r2SCAN+rVV10 predicts that Cl11CsHg5 (C2/m) has a CV at 50 K of 221 J/(mol K), a CV at 100 K of 316 J/(mol K), a CV at 200 K of 384 J/(mol K), a CV at 298 K of 405 J/(mol K), a CV at 600 K of 418 J/(mol K) and a CV at 1000 K of 422 J/(mol K). DFT (r2SCAN) predicts that Ge14Si17Zn (Pm) has an energy above the convex hull of 52 meV atom⁻¹, a cohesive energy of 4.17 eV/atom, a DOS at EF of 0.13 per eV per atom, an unrenormalised electronic heat capacity coefficient of 9.9 mJ/(mol K²) and a mass density of 3.80 g cm⁻³. harmonic phonons (r2SCAN+U, with PBEsol+U's Born charges) predicts that Ba2CuTeO6 (I4/mmm) has a high-to-low edge ratio of the lowest vibrational band gap in r2SCAN with a Hubbard U correction (1 if no gap exists) of 1.07, a zero-point energy (r2SCAN+U) of 55.2 meV atom⁻¹, a vibrational contribution to the entropy at T = 298 K from r2SCAN with a Hubbard U correction of 241 J/(mol K) and a vibrational heat capacity Cv at 298 K from r2SCAN+U harmonic phonons of 204 J/(mol K). PBEsol+DMFT predicts that Mo3NbS7Se (P3m1) has a Sommerfeld parameter γ of 7.25 mJ/(mol K²). PBEsol+DMFT predicts that Mo2PtRh (Cmmm) has a Sommerfeld parameter γ of 7.660 mJ/(mol K²). DFT (r2SCAN) gives GaTi2 (P63/mmc) an energy above the convex hull of 0.0 meV atom⁻¹, a cohesive energy of 4.53 eV/atom, a DOS at EF of 0.70 per eV per atom, an unrenormalised electronic heat capacity coefficient of 4.98 mJ/(mol K²) and a mass density of 5.68 g cm⁻³. PBEsol+DMFT predicts that NbNiP2 (P63/mmc) has a Sommerfeld parameter γ of 4.184 mJ/(mol K²). DFT (r2SCAN) predicts that Pt3Cu2 (P-3m1) has an energy above the convex hull of 31 meV atom⁻¹, a cohesive energy of 5.10 eV/atom, a DOS at EF of 0.74 per eV per atom, an unrenormalised electronic heat capacity coefficient of 8.65 mJ/(mol K²), a mass density of 16.9 g cm⁻³ and a ΔHf (incl. SOC) of -0.129 eV/atom.